Calculated properties

Ti2Al in P-62m by EAM (force field) (remark: without LO-TO splitting) -> highest optical phonon frequency at Γ 283 1/cm
ordered Sn0.125Ge0.875Te in R3m, (11-20) face, top layer a half layer of Ge4Te4, then SnGe3Te4 by r2SCAN+rVV10 -> change in distance of the outermost Te atoms from the slab midplane on relaxation 0.00 Å, change in distance of the outermost Ge atoms from the slab midplane on relaxation -0.36 Å
Zr2Pd2GaSb in I-42d by r²SCAN -> constant-volume specific heat (Cv, 298 K) 0.242 J/(g K)
Fe2Ge in P-62m, Cr_Fe (12-fold site), sublattice concentration 1/18 by r²SCAN (remark: doubtful: the cells may differ in a second way, such as a distortion that only some of them made, so their differences needn't come from the stated change) -> mean density of states in a window of roughly ±0.4 eV centred on EF 0.552 states/eV per atom, spin polarization near EF -55.51 %, net spin magnetic moment per cell 41.69 Bohr magnetons, largest local magnetic moment (spin contribution) 2.721 Bohr magnetons
SrBi2Se4 in R-3m, evaluated at temperature T = 600 K by r2SCAN+rVV10 -> lattice thermal conductivity 1.1 W m⁻¹ K⁻¹, lattice contribution to thermal conductivity in the isotopically pure limit 1.1 W m⁻¹ K⁻¹, phonon thermal conductivity κph in grains of size 100 nm 0.95 W m⁻¹ K⁻¹, phononic thermal diffusivity 0.82 mm²/s, isochoric volumetric heat capacity 1.39 MJ/(m³ K), anharmonic phonon line width in % of frequency (heat-capacity-weighted average) 6.0
Gd2O3 in R-3c, temperature: 300 by Boltzmann equation in PET-OMat, on a structure that the potential relaxed and DFT didn't -> isotropic average of the lattice thermal conductivity κl at 300 K from MLP-based BTE calculations 8.39 W m⁻¹ K⁻¹, lattice thermal conductivity along the most conductive direction at 300 K from the Boltzmann transport equation with a machine-learned potential 8.66 W m⁻¹ K⁻¹, smallest eigenvalue of κ_lat (ML potential, phonon BTE, T = 300 K) 7.86 W m⁻¹ K⁻¹, highest-to-lowest directional ratio of lattice thermal conductivity κl at 300 K obtained by solving the BTE with a machine learning potential (MLP) 1.10, isotropic average of κl at 300 K in the absence of isotopic disorder (MLFF-based Boltzmann transport calculation) 8.44 W m⁻¹ K⁻¹, MLIP-BTE average phonon linewidth normalized by frequency at 300 K 2.45 %; vs expt.: Gd2O3 (Ia-3): thermal conductivity 10 W/(m K)
Y5GeSe5 in C2/m by r2SCAN+rVV10 -> unscreened Drude ħω_p 2.90 eV, minimum principal-axis bare plasma energy ħω_p,min 2.59 eV, energy of the lowest-lying plasmon 1.08 eV, width of the transparency window above the plasmon 0.31 eV, percentage of solar radiation absorbed by an opaque slab 71 %, visible light transmission (VLT) through a 10 nm film 62 %
Sr2Rh4Ga3Sn in P-4m2 by r²SCAN -> R at λ = 450 nm 54 %, R at λ = 550 nm 60 %, R at λ = 633 nm 59 %, R at λ = 650 nm 59 %
Mo2InGaO8 in Imm2 by r2SCAN+rVV10 -> magnetic moment 0.17 μB per atom
K3GaAs2 in Ibam, (010) face by r2SCAN+rVV10 -> semilocal ionisation potential IP = E_vac − EV 2.31 eV, surface EA (semi-local DFT) 1.20 eV
Sc3HfRu4 in R-3m by r²SCAN -> 3d-projected local density of states at the Fermi level per eV per scandium atom 0.45, 5d-projected local density of states at the Fermi level per eV per hafnium atom 0.47, 4d-projected local density of states at the Fermi level per eV per ruthenium atom 0.50
CuGeF6 in P-1, under biaxial strain of -1.5% in the (001) plane by r²SCAN -> calculated band gap 1.14 eV
potassium silver trifluoride in Pnma by HSE06 -> calculated band gap 2.02 eV
BaAg2O2 in I41/amd by r²SCAN -> Ag-site Vzz -21.6 ×10²¹ V/m², EFG asymmetry (Ag) 0.47, Ba-site Vzz -13.8 ×10²¹ V/m², EFG asymmetry (Ba) 0.00, absolute value of eQV_zz/h at the barium nucleus 78.8 MHz, highest Ba NQR frequency 39.4 MHz
Nb3TiSi2Sn2 in P-6m2 by PBEsol -> mean density of states in a window of roughly ±0.4 eV centred on EF 0.520 states/eV per atom, GH 55.20 GPa, E_VRH 145.3 GPa, largest normal-mode wavenumber at the simulation cell's Brillouin-zone center 428.9 1/cm, configurational energy (P3m1 ordering taken as zero) 0.132 meV per atom, Poisson's ratio (Voigt–Reuss–Hill average) 0.317
AgMgBr4 in P-1 by HSE06 -> calculated monolayer band gap 1.16 eV
orthorhombic-I ZrO2 in Pbca, +1.5% shear strain between [010] and [001] by EV93 -> calculated band gap 3.99 eV; vs expt.: ZrO2 (phase not stated): band gap 5.8 eV (gate oxide)
indium selenobromide in P3m1 by PET-OMat-S+D3(BJ) (machine-learned potential) -> E_f -0.79 eV atom⁻¹
YAu2 in I4/mmm, (001) face, 4.5 Å thick film by r²SCAN -> mean nearest-neighbor separation 3.029 Å, extent of the slab's atomic coordinates along the surface normal 3.023 Å, smallest interatomic separation 3.023 Å
Ge0.5Mo0.5O2 in P42/mnm, chemically disordered alloy by r2SCAN+U -> mean abs. μ_spin in Mo spheres 1.13 Bohr magnetons
perovskite calcium ferrate(IV) in Pnma by r²SCAN -> bulk modulus B 179 GPa
interface between copper(111) and baddeleyite-structured hafnium oxide (−111) by r2SCAN+rVV10 (remark: this method failed a lab check: a work of adhesion's change between two substrates) -> interface separation energy 1.03 J/m2, Wad (capped at 2γ_metal) 1.03 J/m2, wetting angle 116 deg
TlAgRhF6 in P312 by r²SCAN -> separation of the two highest valence bands in the VBM spin channel 0.05 eV
Cu3ZnGa3 in P4mm by r²SCAN -> mean atomic volume 13.9 A^3/atom